Computed values

Compound & Symmetry & Functional & Result \\
\hline
Hf4Ta2AlC5 & P6_3/mmc, #194 & r2SCAN & volume of the unit cell (24 atoms) 317.8 Å³ \\
CuAu-ordered GaAlN2 & P-4m2, #115 & WC & volume of the unit cell 44.13 Å³; number of formula units Z 1; volume per atom 11.03 Å³ \\
ScIrAl2 & Cmcm, #63 & r2SCAN+SOC & volume of the unit cell 275.3 Å³; number of atoms in the cell 16; volume per atom 17.20 Å³ \\
Ru2Ir & Immm, #71 & r2SCAN & volume of the unit cell (6 atoms) 82.48 Å³ \\
TaMoC2 & P4/mmm, #123 & AM05 & volume of the unit cell 42.19 Å³; number of formula units Z 1; volume per atom 10.55 Å³ \\
BaAg2Si2 & I4/mmm & PET-OMat-S (machine-learned potential) & volume of the unit cell 220.8 Å³; number of atoms in the cell 10; volume per atom 22.08 Å³ \\
Pb2CaBiBr2Cl & P4/mmm, #123 & OFR2 & volume of the unit cell 237.0 Å³; number of formula units Z 1; volume per atom 33.86 Å³ \\
Ir & - & r2SCAN & volume of the unit cell (4 atoms) 57.17 Å³ \\
TiN2 & Pnnm, #58 & MACE-MPA-0 (machine-learned potential) & volume of the unit cell (6 atoms) 56.39 Å³; volume per atom 9.399 Å³ \\
Zn4S3Te & R3m, #160 & PBEsol & volume of the unit cell (hexagonal axes) 509.9 Å³; number of formula units Z 3 \\
Ag2AlBSe4 & I-4, #82 & r2SCAN & volume of the unit cell 349.5 Å³; number of formula units Z 2 \\
TlCuSe & P4/nmm, #129 & rev-vdW-DF2 & volume of the unit cell (Z = 2) 135.6 Å³; volume per atom 22.60 Å³ \\